DFT results

LuSc3N4 (lutetium scandium nitride) (#166)
functional: r2SCAN
total magnetic moment: 0.00 μB/formula unit

LiBaP (P63/mmc)
functional: r2SCAN
total magnetic moment: 0.00 μB/formula unit

intermetallic Ti7PtAg4 (#12)
functional: r2SCAN
remark: doubtful; another spin order may be lower
total magnetic moment: 5.49 μB/formula unit

intermetallic SrHg (#221)
functional: r2SCAN
total magnetic moment: 0.00 μB/formula unit

TmBr3 (R-3)
functional: PBE
remark: 4f moments left out
total magnetic moment: 0.00 μB/formula unit

KNi(SO4)2 (#147)
functional: r2SCAN+U
total magnetic moment: 0.00 μB/formula unit

CaCoSb2 (calcium cobalt antimonide) (#129)
functional: PBEsol
remark: another spin order may be lower
total magnetic moment: 0.53 μB/formula unit

InSiSe3 (#162)
functional: r2SCAN+rVV10
total magnetic moment: 0.00 μB/formula unit

CoPt2RuSi4 (cobalt platinum ruthenium silicide) (#6)
functional: PBEsol
total magnetic moment: 0.14 μB/formula unit

L12 Zr3Al
functional: revPBE+D3
total magnetic moment: 0.00 μB/formula unit

Co3PtN (cobalt platinum nitride) (#115)
functional: PBEsol+SOC
remark: not the ground state
total magnetic moment: 0.00 μB/formula unit

Ag2HgGeTe4 (#31)
functional: r2SCAN+rVV10
total magnetic moment: 0.00 μB/formula unit

VW8In (I4/mmm)
functional: PBEsol
total magnetic moment: 0.00 μB/formula unit

intermetallic TaMn (#221)
functional: PBEsol
total magnetic moment: 0.00 μB/formula unit

GdCN2F (#63)
functional: HSE06
remark: other calculations of this phase find no net moment
total magnetic moment: 7.0 μB/formula unit

Cu2MnFeO4 (copper manganese iron oxide) (#15)
functional: PBE+U
remark: another spin order may be lower
total magnetic moment: 7.00 μB/formula unit

manganese ditelluride (#194)
functional: rVV10
remark: not the ground state
total magnetic moment: 3.02 μB/formula unit

Mn2AlIn (P4/mmm)
functional: HSE06
remark: another spin order may be lower
total magnetic moment: 8.31 μB/formula unit

RhTh2N2 (rhodium thorium nitride) (#139)
functional: r2SCAN
total magnetic moment: 0.00 μB/formula unit

Ti5NbO12 (titanium niobium oxide) (#12)
functional: r2SCAN
remark: the magnetic order is undecided
total magnetic moment: 0.94 μB/formula unit

RaCuFeF7 (radium copper iron fluoride) (#5)
functional: r2SCAN+U
total magnetic moment: 0.00 μB/formula unit

intermetallic HfCoZn (#63)
functional: r2SCAN
total magnetic moment: 0.00 μB/formula unit

NaV3(PO4)3 (#46)
functional: r2SCAN
total magnetic moment: 0.00 μB/formula unit

DyAsO4 (I41/amd)
functional: HSE06
remark: 4f moments left out
total magnetic moment: 0.00 μB/formula unit

intermetallic SrPt3Cu2 (#65)
functional: r2SCAN
total magnetic moment: 0.00 μB/formula unit

ScBi2FeO6 (scandium bismuth iron oxide) (#146)
functional: HSEsol
remark: not the ground state
total magnetic moment: 5.0 μB/formula unit

Mn5PtAs2 (manganese platinum arsenide) (#140)
functional: r2SCAN+rVV10
total magnetic moment: 0.00 μB/formula unit

Fe7Ge (C2/m)
functional: r2SCAN+rVV10
total magnetic moment: 17.9 μB/formula unit

LiBe(SO4)F (#20)
functional: HSE06
total magnetic moment: 0.00 μB/formula unit

intermetallic Y5Cu2Au (#140)
functional: r2SCAN
total magnetic moment: 1.54 μB/formula unit

Be11C4N2 (#139)
functional: r2SCAN
total magnetic moment: 0.00 μB/formula unit

U2Ni3Si6 (Cmmm)
functional: r2SCAN
total magnetic moment: 0.00 μB/formula unit